We ran DFT (PBEsol) on In$_3$AlP$_2$Sb$_2$ (space group Pm) and found that its cell volume is 224.5 Å³ and its number of formula units Z is 1. We ran HSEsol on NaCl-type calcium monotelluride and found that its cell volume (8 atoms) is 252.3 Å³. When Ti$_{10}$ON (space group P-1) is calculated with DFT (PBEsol), the cell volume (Z = 1) is 174.5 Å³. We ran r2SCAN+U on cubic BaFeO3 (space group Pm-3m) and found that its cell volume is 62.15 Å³ and its number of formula units Z is 1. We ran DFT (r2SCAN) on BiCu$_6$S$_6$ (space group Cm) and found that its cell volume is 480.0 Å³, its number of formula units Z is 2 and its volume per atom is 18.46 Å³. When Ag$_2$HgGeS$_2$Se$_2$ (space group Fmm2) is calculated with DFT (PBEsol), the cell volume (Z = 4) is 771.5 Å³ and the volume per atom is 24.11 Å³. When CaSn3 (space group Pm-3m) is calculated with DFT (r2SCAN), the cell volume (Z = 1) is 106.4 Å³ and the volume per atom is 26.61 Å³. When T′-La$_2$PdO$_4$ is calculated with PET-OMat-S (machine-learned potential), the cell volume is 209.9 Å³ and the number of atoms in the cell is 14.